{"formula": "Hf2BN", "sg": "Cmcm", "xc": "r2SCAN", "mean atomic volume [Å³/atom]": 12.3}
{"formula": "Ta6W3Mo", "sg": "P21/m", "xc": "r2SCAN", "5d-projected local density of states at the Fermi level per eV per tantalum atom": 0.75, "5d-projected local density of states at the Fermi level per eV per tungsten atom": 0.76, "4d-projected local density of states at the Fermi level per eV per molybdenum atom": 0.70}
{"formula": "pyrochlore Nd2Pt2O7", "xc": "Boltzmann equation in the hybrid HSE06", "HSE06 BTE fraction of phonon thermal conductivity arising from intermode tunneling at 300 K [%]": 3.27, "κL,max/κL,min at 300 K (HSE06, BTE)": 1.00, "lattice thermal conductivity along the least conductive direction at 300 K (BTE, HSE06) [W/(m K)]": 14.25, "avg. phonon linewidth/frequency (300 K, BTE, HSE06) [%]": 1.46, "HSE06 lattice thermal conductivity κ_lat at 300 K, averaged over x, y and z [W/(m K)]": 14.25}
{"formula": "La3N4H3", "sg": "P2/m", "xc": "r2SCAN", "total magnetic moment per atom [μB/atom]": 0.00}
{"formula": "ScMnSi", "sg": "P4/nmm", "xc": "r2SCAN", "total magnetic moment per atom [μB/atom]": 0.00}
{"formula": "Na(110)/Ti2O3(11-20) interface, fit 4", "xc": "r²SCAN+rVV10", "separation work [J m⁻²]": 0.838, "minimum interfacial distance [Å]": 2.26, "contact potential Vc [eV]": -0.841}
{"formula": "ZB GaAs", "case": "Be-vacancy pair (Be_Ga–Va_As)", "xc": "HSE06", "remark": "the host may rearrange around Be_Ga–v_As(-2)", "metastable trap level Et − Ev (−/2−) [eV]": 1.11, "metastable trap depth Ec − Et (−/2−) [eV]": 0.23}
{"formula": "ZrAg3", "sg": "Pm-3m", "case": "in the unit cell of VAg3", "xc": "r2SCAN", "mean distance to the closest neighbouring atom [Å]": 2.904, "mean bond length between the Zr site and its 12 nearest neighbours [Å]": 2.904}